SnBi₂ZrO₆ in #146 by MACE-MPA-0+D3(BJ) (machine-learned potential) => VRH shear modulus G 11.26 GPa, Hill-averaged Young's modulus 32.08 GPa, elastic stiffness constant C11 147.1 GPa, elastic stiffness constant C12 131.9 GPa, elastic stiffness constant C13 49.21 GPa, elastic stiffness constant C33 52.80 GPa
Cr2FeAl in F-43m by SevenNet-0 (machine-learned potential) => VRH shear modulus G 23.39 GPa, Hill-averaged Young's modulus 66.90 GPa, elastic stiffness constant C11 206.5 GPa, elastic stiffness constant C12 136.8 GPa, elastic stiffness constant C44 17.81 GPa, Hill-averaged Poisson ratio 0.430